DFT results

K4Fe3RuO8 (P-4) was studied in r2SCAN, where its ρ_calc equals 3.56 g/cm3, its signed distance to the hull of all other phases (positive above) equals 104 meV/atom and its E_coh equals 4.48 eV atom⁻¹.
K2CuTaS4 (Fddd) was studied in r2SCAN+rVV10, where its ρ_calc equals 3.65 g/cm3, its signed distance to the hull of all other phases (positive above) equals -5 meV/atom and its E_coh equals 4.57 eV atom⁻¹.
Within PBE, Sn2(BO3)Cl (P321) is found to have a ρ_calc of 4.12 g/cm3, a signed distance to the hull of all other phases (positive above) of -20 meV/atom and an E_coh of 4.99 eV atom⁻¹.
GeSi3 (P-4m2) ((110) plane strained biaxially by +1.2%) was studied in GW (G0W0 from LDA), where its calculated minimum direct band gap equals 1.089 eV.
Within PBE+D3(BJ), a 2D sheet of BiSbSeTe2 (R3m) (1L) is found to have an energy of cleavage of 0.47 J m-2.
CaSnI4 (Pmm2) was studied in optB86b-vdW, where its magnetic moment per atom equals 0.00 Bohr magnetons per atom.
The (103) surface of AcPd2P2 (I4/mmm) was studied in RPBE, where its RPBE adsorption energy of H equals 0.05 eV, its ΔE_ads(CO) at the RPBE level equals -0.35 eV and its RPBE adsorption energy difference ΔE_H − ΔE_CO equals 0.40 eV.
Within PBEsol, nickeline (NiAs) (P63/mmc) (+1.5% uniaxial strain along [0001]) (remark: without LO-TO splitting) is found to have an ω_max(Γ) of 279 1/cm.
Within VASP (PBE+U), Ca in a 100 nm thick Ga21In15N36 layer doped to 3 × 10¹⁶ cm⁻³ is found to have a trap level above the valence band edge of 0.4558 eV and a log10(J_dark) of -26.6 A/cm².
Within rev-vdW-DF2, Ca3GeTe4 (R3m) is found to have a magnetic moment per atom of 0.00 Bohr magnetons per atom.
La2O2NF (P-1) was studied in r2SCAN, where its volume per atom equals 16.8 Å³ per atom.
In3AlP4 (P-4m2) was studied in PBEsol, where its G_VRH equals 35.01 GPa, its Hill-averaged Young's modulus equals 90.29 GPa, its elastic stiffness constant C11 equals 126.4 GPa, its elastic stiffness constant C12 equals 32.92 GPa and its elastic stiffness constant C13 equals 56.09 GPa.
Within PET-OMAD-S (machine-learned potential), Mg3NF3 (Pm-3m) ((111) plane strained biaxially by +2.4%) is found to have a lowest optical-branch frequency at the BZ center (negative for an imaginary mode) of 179.6 1/cm, an orientation-averaged phonon thermal conductivity at 300 K of 14.21 W/(m·K), a lattice thermal conductivity perpendicular to the c axis at 300 K of 14.18 W/(m·K), a κph ∥ c at 300 K of 14.28 W/(m·K) and an average lattice thermal conductivity of the isotopically pure crystal at 300 K of 14.46 W/(m·K).
Within r2SCAN with independent particles and HSE06's gap, where absorption reaches 1 per μm, Hg3TiGeF10 (P21) (remark: by direct transitions alone, 0.07 eV above the indirect gap) is found to have an optical absorption edge taken at α = 1 μm⁻¹ of 3.43 eV.
grumiplucite (Bi2HgS4) (C2/m) was studied in r2SCAN, where its ρ_calc equals 6.75 g/cm3, its signed distance to the hull of all other phases (positive above) equals -15 meV/atom and its E_coh equals 2.80 eV atom⁻¹. Experiment gives it a density of 7.02 g/cm³ (grumiplucite, calculated from X-ray cell).
Within r2SCAN+rVV10, potassium trichlorostannate (Pnma) is found to have a magnetic moment per atom of 0.00 Bohr magnetons per atom.